Computed values

Calculations on Ti$_3$GeCN [No. 164] with DFT-r2SCAN yield a shear modulus G of 131 GPa, a tensile modulus of 321 GPa, a ν of 0.23, a density of 5.62 g/cm³, a B of 197 GPa and a universal anisotropy index A^U of 0.07. With r2SCAN+U+rVV10, we obtain for K6Fe3Br14 [P1] a mean Bader basin volume V$_{Bader}$ of K of 21.5 Å^3, a mean Bader basin volume V$_{Bader}$ of Fe of 12.4 Å^3 and a mean Bader basin volume V$_{Bader}$ of Br of 40.4 Å^3. With DFT-r2SCAN, we obtain for Ca$_2$Pd$_3$O$_8$ [No. 166] a mean Bader basin volume V$_{Bader}$ of Ca of 12.4 Å^3, a mean Bader basin volume V$_{Bader}$ of Pd of 11.5 Å^3 and a mean Bader basin volume V$_{Bader}$ of O of 13.5 Å^3. Calculations on Pd$_2$Al [No. 140] with vdW-DF-C09 (remark: doubtful: it includes the strain energy of another functional's geometry) yield a formation enthalpy of -0.63 eV atom⁻¹. With DFT-r2SCAN, we obtain for monoclinic cesium bisulfate a ΔE$_{hull}$ of 0.0 meV atom⁻¹, a cohesive energy of 4.15 eV atom⁻¹ and a density of 3.32 g/cm³. As measured, it has a density of 3.352 g/cm³ (289 K). Calculations on Zn3HfS5 [Pmma] with r2SCAN+rVV10 yield a density of 4.91 g/cm³, an E$_{hull}$ (compound itself excluded from the hull) of 30 meV atom⁻¹ and a cohesive energy of 4.23 eV atom⁻¹. With DFT-r2SCAN, we obtain for MgAl6O10 [Cm] a ΔE$_{hull}$ of 60 meV atom⁻¹, a cohesive energy of 6.27 eV atom⁻¹ and a density of 3.62 g/cm³. Calculations on LaOsSi$_3$ [No. 107] with DFT-r2SCAN yield a C11 of 213 GPa, a C12 of 64.7 GPa, a C13 of 82.1 GPa, a C33 of 224 GPa, a C44 of 68.9 GPa and a C66 of 69.5 GPa. Calculations on monoclinic Ta$_6$S (300 K) with DFT-r2SCAN (remark: metallic, and in good metals electrons carry most of the heat; the lattice part leaves out scattering by electrons, so may be too high) yield a lattice contribution to the thermal conductivity parallel to a of 6.9 W/mK, a κ$_L$,b of 7.8 W/mK and a LTC along the c-axis of 5.8 W/mK. With rVV10+SOC, we obtain for CsY$_2$TlS$_4$ [No. 187] a bulk modulus of 48 GPa. With DFT-r2SCAN, we obtain for SrCa2Au [P4mm] a V/N of 35.1 Å³ per atom. With DFT (LDA), we obtain for AuIrS2 [R-3m] a min. optical phonon freq. at Γ (imag. as negative) of 72.67 1/cm. Calculations on Ta3Ru [Pm-3n] with DFT-HSE06 yield a N(E) within ~0.2 eV of E$_F$ of 0.549 states/eV per atom. Calculations on hole carriers in chalcopyrite AgInS$_2$ [No. 122] with r2SCAN with spin–orbit coupling (remark: The undoped crystal's own electrons and holes change the coefficient by 10 μV/K or more up to 10¹⁸ per cm³ at 900 K, and the second set's often at heavier doping and lower temperature too. Those values hang on the gap, and on giving electrons and holes the same relaxation time. r2SCAN usually makes a gap too narrow. HSE06 gives these bands a gap of 1.48 eV) yield a thermopower S with 1e+18 carriers/cm³ at 600 K of 652 uV/K, a thermopower S with 1e+19 carriers/cm³ at 600 K of 456 uV/K, a thermopower S with 1e+20 carriers/cm³ at 600 K of 272 uV/K and a thermopower S with 1e+21 carriers/cm³ at 600 K of 128 uV/K. With HSE06+BSE, we obtain for N [No. 194] (at a pressure of 1.5 GPa) an E$_b$ (lowest direct exciton) of 5.355 eV, an optical gap (lowest bright exciton) of 7.270 eV, a strong-absorption onset (α = 10 μm⁻¹) of 7.109 eV, a spectral reflectance at 589 nm of 3.430 % and an index of refraction n for 589 nm light of 1.455. In experiments on N2 (solid) at ambient pressure, the refractive index is 1.22 (at 488 nm, 60 K). Calculations on Ti$_3$In$_3$Al$_2$ [No. 189] with DFT-PBEsol yield a V/N of 18.1 Å³ per atom. Calculations on Sr2GaTcO6 [Fm-3m] with DFT-r2SCAN yield a PDOS(E$_F$) of strontium 4d orbitals per eV per atom of Sr of 0.043, a PDOS(E$_F$) of gallium 4s orbitals per eV per atom of Ga of 0.001, a PDOS(E$_F$) of gallium 4p orbitals per eV per atom of Ga of 0.015, a PDOS(E$_F$) of technetium 4d orbitals per eV per atom of Tc of 1.57 and a PDOS(E$_F$) of oxygen 2p orbitals per eV per atom of O of 0.22. With r2SCAN+D3(BJ), we obtain for SrCuSi [No. 187] a calculated band-gap energy of 0.00 eV. With r2SCAN with HSE06 band edges, we obtain for a native N interstitial (N$_{i}$) in Ca$_2$ZnN$_2$ [No. 139] a zero-phonon transition energy for hole capture by the q = -1 defect of 1.04 eV, a reorganization energy for hole capture by the q = -1 defect of 0.41 eV, an average phonon energy for hole capture in charge state -1 of 91 meV, a Huang–Rhys factor (lower bound) for hole capture in the -1 charge state of 4.6, a classical barrier ΔE$_b$ for non-radiative hole capture in the -1 charge state of 0.24 eV and an E$_{em}$ (radiative h⁺ capture, initial charge -1) of 0.63 eV. With DFT-r2SCAN, we obtain for ordered Hf$_{0.5}$Zr$_{0.5}$Fe [No. 123] a total magnetic moment per atom of 0.00 μB/atom. With DFT (LDA), we obtain for CoNiAl$_2$ [No. 123] a total magnetic moment per atom of 0.03 μB/atom. Calculations on CrCo$_6$Ga$_5$ [No. 65] with DFT-r2SCAN yield a PDOS(E$_F$) of chromium 3d orbitals per eV per atom of Cr of 0.97, a PDOS(E$_F$) of cobalt 3d orbitals per eV per atom of Co of 0.50, a PDOS(E$_F$) of gallium 4s orbitals per eV per atom of Ga of 0.017 and a PDOS(E$_F$) of gallium 4p orbitals per eV per atom of Ga of 0.11. Calculations on Ti(SO$_4$)$_2$ [No. 146] with DFT-r2SCAN (remark: without LO-TO splitting) yield a highest-frequency Γ mode without LO–TO splitting of 1406 1/cm. With r2SCAN+rVV10, we obtain for RbNaPdSb$_2$ [No. 63] an avg. Bader charge (Rb) of 0.74 e, an avg. Bader charge (Na) of 0.82 e, an avg. Bader charge (Pd) of -0.45 e and an avg. Bader charge (Sb) of -0.55 e.